According to DFT-r2SCAN, tetragonal Sr2NiIrO6 (space group I4/m) has a reaction energy for O2 evolution of 3.22 eV per molecule and a weight fraction released as O2 in the first step of 2.5 %.
According to r²SCAN+D3(BJ), trigonal SrHfP2O8 (space group P-3m1) has a conduction-band effective mass of 0.71 mₑ.
In experiments on unstrained MnAl (CsCl type, Pm-3m), a = 2.98 Å. In experiments on unstrained MnAl (τ (L1_0), P4/mmm), the density is 5.2 g/cm³. According to DFT-r2SCAN, cubic manganese aluminum (space group Pm-3m) (+2% equibiaxial strain in (111)) has a lattice parameter a of 3.073 Å, a D_calc of 4.689 g cm⁻³, an average nearest-neighbor distance ⟨d_NN⟩ of 2.619 Å, a shortest Al nearest-neighbour distance of 2.619 Å, a maximum first-shell Al–neighbour separation r_max of 2.675 Å and an out-of-plane strain ε_⊥ for the (111) orientation of -0.414 %.
At the DFT-PBEsol level, orthorhombic BaZnInGa2 (space group Imm2) shows a longitudinal wave velocity of the polycrystalline aggregate of 3.744 km/s, a transverse acoustic velocity v_T in polycrystalline form of 2.163 km/s and a Θ_D (elastic) of 251.3 K.
At the r²SCAN+rVV10 level, trigonal C6H18Cl2N18NiO4 (space group P3) shows a site-projected magnetic moment of Ni of 1.61 μ_B.
At the DFT-r2SCAN level, the cubic Sc4Ir7Si6 (100) surface (space group Im-3m) (Si-terminated, with Ir5Si4 beneath) shows a WF of 5.00 eV.
At the r²SCAN + SOC level, orthorhombic VW2MnB4 (space group Pmm2) shows a V orbital magnetic moment (spin quantization axis along a) of 0.001 μ_B, a Mn orbital magnetic moment (spin quantization axis along a) of 0.049 μ_B and an orbital magnetic moment of manganese with spins along the b axis of 0.056 μ_B.
At the DFT-r2SCAN level, ScNi5Si2 (space group Immm) shows a shear elastic modulus of 80.0 GPa, a Young's modulus of 208 GPa, a ν of 0.30, a D_calc of 6.58 g cm⁻³, a K of 174 GPa and a universal anisotropy index A^U of 0.75.